compound & space group & method & result \\
\hline
Y$_4$P$_3$Bi & Pm$\bar{3}$m, #221 & MACE-MPA-0 (machine-learned potential) & unit cell volume 200.9 Å³; number of formula units Z 1 \\
TiNb$_3$TaN$_5$ & P3m1, #156 & TM & unit cell volume 106.0 Å³; number of formula units Z 1 \\
Al$_4$CuNiIr$_2$ & Cmmm, #65 & AM05 & unit cell volume (16 atoms) 205.2 Å³ \\
Hf$_3$CeO$_8$ & P$\bar{1}$, #2 & DFT-r2SCAN & unit cell volume 293.3 Å³; number of formula units Z 2; volume per atom 12.22 Å³ \\
AgGeNS & C2/c, #15 & SevenNet-l3i5+D3(BJ) (machine-learned potential) & volume of the conventional unit cell 626.7 Å³; number of atoms in the cell 32 \\
lead aluminate (PbAl$_2$O$_4$) & P6$_3$22, #182 & DFT-HSE06 & volume of the conventional unit cell (Z = 2) 198.6 Å³; volume per atom 14.18 Å³ \\
ordered Hf$_{0.5}$Ti$_{0.5}$Ni$_4$ & P4/m, #83 & SevenNet-l3i5 (machine-learned potential) & unit cell volume (10 atoms) 120.1 Å³ \\
RhFeB & Cmcm, #63 & DFT-r2SCAN & volume of the unit cell 123.4 Å³; number of formula units Z 4 \\